DFT-r2SCAN gives orthorhombic ZrRuP a unit cell volume of 183.1 Å³, a number of atoms in the cell of 12 and a volume per atom of 15.26 Å³.
r2SCAN+rVV10 predicts that TaNb3P4 in Cm has a unit cell volume of 253.0 Å³, a number of atoms in the cell of 16 and a volume per atom of 15.81 Å³.
DFT-PBEsol gives InGaPSb in P3m1 a unit cell volume of 107.5 Å³ and a number of formula units Z of 1.
DFT-r2SCAN gives Sc3TiIr4 in P4/mmm a unit cell volume of 129.8 Å³ and a number of atoms in the cell of 8.
DFT-r2SCAN gives YbGa2 in P6_3/mmc a unit cell volume (Z = 2) of 120.5 Å³.
GFN1-xTB (tight binding) gives SnSiGe2 in Fmm2 a unit cell volume of 304.1 Å³ and a number of formula units Z of 4.
r2SCAN+rVV10 predicts that C12H15O2S4Sb in P-1 has a unit cell volume of 791.5 Å³ and a number of atoms in the cell of 68.
DFT-r2SCAN predicts that Y3Ni2Zn4 in C2/m has a unit cell volume (18 atoms) of 339.3 Å³.
GFN1-xTB (tight binding) gives Pt a unit cell volume (4 atoms) of 69.11 Å³.
DFT (LDA) predicts that ScAl2InO6 in R3 has a unit cell volume (hexagonal axes) of 291.3 Å³ and a number of formula units Z of 3.
r2SCAN+rVV10 gives Mn2Ni2Be in I4/mmm a unit cell volume of 109.5 Å³ and a number of formula units Z of 2.
r2SCAN+SOC predicts that InHgBi2P2 in Pm has a unit cell volume of 153.4 Å³, a number of formula units Z of 1 and a volume per atom of 25.56 Å³.